First-principles data

α-Al2O3, F–Ge complex (F_O–Ge_Al) by HSE06 (remark: some electrons of F_O–Ge_Al(-4) may be the host's own; some electrons of Ge_Al(-3) may be the host's own) -> complex binding energy for EF at the CBM (positive if bound) 2.51 eV
indium gallium zinc oxide (InGaZnO4) in P2/m, Sn–vacancy complex (Sn_In–V_O), ordered mixed crystal by HSE06 -> complex binding energy for EF at the VBM (positive if bound) -0.83 eV, complex binding energy for EF at midgap (positive if bound) -0.83 eV, complex binding energy for EF at the CBM (positive if bound) -0.05 eV, complex binding energy for neutral defects (positive if bound) -0.05 eV
baddeleyite-type HfO2, Al–Mg complex (Al_Hf–Mg_Hf) by HSE06 (remark: the host may rearrange around Al_Hf–Mg_Hf(0)) -> complex binding energy for neutral defects (positive if bound) 1.11 eV
4H-SiC in P63mc, Sc–Si complex (Sc_Si–Si_C) by HSE06 -> complex binding energy for Sc_Si^{0} + Si_C^{1+} + 2 h⁺ ⇌ (Sc_Si-Si_C)^{3+} (positive if bound) 3.09 eV, complex binding energy for Sc_Si^{0} + Si_C^{1+} ⇌ (Sc_Si-Si_C)^{1+} (positive if bound) 1.30 eV, complex binding energy for Sc_Si^{0} + Si_C^{0} ⇌ (Sc_Si-Si_C)^{0} (positive if bound) 0.69 eV, complex binding energy for Sc_Si^{1-} + Si_C^{0} ⇌ (Sc_Si-Si_C)^{1-} (positive if bound) -0.26 eV
HfZrO4 in Pc, Y on Hf's site next to interstitial H, an ordered alloy by PBE0 -> complex binding energy for Y_Hf^{0} + H_i^{1+} ⇌ (Y_Hf-H_i)^{1+} (positive if bound) 0.07 eV, complex binding energy for Y_Hf^{1-} + H_i^{1+} ⇌ (Y_Hf-H_i)^{0} (positive if bound) 0.24 eV, complex binding energy for Y_Hf^{1-} + H_i^{1-} ⇌ (Y_Hf-H_i)^{2-} (positive if bound) 0.22 eV
Si-I, Sb–Te complex (Sb_Si–Te_Si) by HSE06 -> complex binding energy for Sb_Si^{1+} + Te_Si^{2+} ⇌ (Sb_Si-Te_Si)^{3+} (positive if bound) -1.03 eV, complex binding energy for Sb_Si^{1+} + Te_Si^{1+} ⇌ (Sb_Si-Te_Si)^{2+} (positive if bound) -0.38 eV, complex binding energy for Sb_Si^{1+} + Te_Si^{0} ⇌ (Sb_Si-Te_Si)^{1+} (positive if bound) 0.39 eV, complex binding energy for Sb_Si^{1+} + Te_Si^{0} + e⁻ ⇌ (Sb_Si-Te_Si)^{0} (positive if bound) 0.47 eV
B4 ZnO, Ga–vacancy complex (Ga_Zn–V_O) by HSE06 -> complex binding energy for Ga_Zn^{1+} + V_O^{2+} ⇌ (Ga_Zn-V_O)^{3+} (positive if bound) -1.14 eV, complex binding energy for Ga_Zn^{1+} + V_O^{0} ⇌ (Ga_Zn-V_O)^{1+} (positive if bound) -0.41 eV
α-quartz SiO2, S–vacancy complex (S_O–V_O) by HSE06 (remark: S_O–v_O(+2) has rearranged away from the named sites; S_O–v_O(+2) may not be converged) -> complex binding energy for S_O^{0} + V_O^{2+} ⇌ (S_O-V_O)^{2+} (positive if bound) 0.87 eV
monoclinic ZrO2 in P21/c, Al on Zr's site next to Hf on Zr's site by HSE06 -> complex binding energy for EF at midgap (positive if bound) 0.01 eV, complex binding energy for EF at the CBM (positive if bound) 0.01 eV, complex binding energy for neutral defects (positive if bound) 0.01 eV
hexagonal GaN, Cd–In complex (Cd_Ga–In_Ga) by HSE06 -> complex binding energy for EF at the VBM (positive if bound) 0.02 eV, complex binding energy for EF at midgap (positive if bound) -0.06 eV, complex binding energy for EF at the CBM (positive if bound) -0.06 eV, complex binding energy for neutral defects (positive if bound) -0.01 eV
rutile SnO2 in P42/mnm, Ga on Sn's site next to Sb on Sn's site by HSE06 -> complex binding energy for Ga_Sn^{1+} + Sb_Sn^{1+} ⇌ (Ga_Sn-Sb_Sn)^{2+} (positive if bound) -0.19 eV, complex binding energy for Ga_Sn^{0} + Sb_Sn^{1+} ⇌ (Ga_Sn-Sb_Sn)^{1+} (positive if bound) 0.15 eV, complex binding energy for Ga_Sn^{1-} + Sb_Sn^{1+} ⇌ (Ga_Sn-Sb_Sn)^{0} (positive if bound) 0.46 eV
ZB GaAs, Mg–vacancy complex (Mg_Ga–V_Ga) by r2SCAN (remark: Mg_Ga–v_Ga can rearrange into a lower defect; v_Ga can rearrange into a lower defect) -> complex binding energy for Mg_Ga^{1-} + V_Ga^{1-} ⇌ (Mg_Ga-V_Ga)^{2-} (positive if bound) -0.07 eV, complex binding energy for Mg_Ga^{1-} + V_Ga^{2-} ⇌ (Mg_Ga-V_Ga)^{3-} (positive if bound) -0.30 eV, complex binding energy for Mg_Ga^{1-} + V_Ga^{3-} ⇌ (Mg_Ga-V_Ga)^{4-} (positive if bound) -0.77 eV
bixbyite Y2O3, vacancy–H complex (V_O–H_i) by PBE0 (remark: the atom fills the vacancy) -> complex binding energy for V_O^{2+} + H_i^{1-} ⇌ (V_O-H_i)^{1+} (positive if bound) 2.60 eV
zinc-blende Si0.5Ge0.5 in F-43m, vacancy–F complex (V_Si–F_i), ordered mixed crystal by r2SCAN (remark: v_Si–F_i(+1) can rearrange into a lower defect; F_i(+1) can rearrange into a lower defect; F_i can rearrange into a lower defect) -> complex binding energy for V_Si^{0} + F_i^{1+} ⇌ (V_Si-F_i)^{1+} (positive if bound) 1.62 eV
hafnon (HfSiO4), La–H complex (La_Hf–H_i) by HSE06 -> complex binding energy for La_Hf^{1+} + H_i^{1+} ⇌ (La_Hf-H_i)^{2+} (positive if bound) 0.13 eV, complex binding energy for La_Hf^{0} + H_i^{1+} ⇌ (La_Hf-H_i)^{1+} (positive if bound) 0.26 eV, complex binding energy for La_Hf^{1-} + H_i^{1+} ⇌ (La_Hf-H_i)^{0} (positive if bound) 0.51 eV, complex binding energy for La_Hf^{1-} + H_i^{1-} ⇌ (La_Hf-H_i)^{2-} (positive if bound) -0.07 eV
alpha-quartz GeO2, P–Si complex (P_Ge–Si_Ge) by HSE06 (remark: P_Ge–Si_Ge(-1) has rearranged away from the named sites; the host may rearrange around P_Ge–Si_Ge(-1); the host may rearrange around P_Ge(-1)) -> complex binding energy for EF at the CBM (positive if bound) 0.02 eV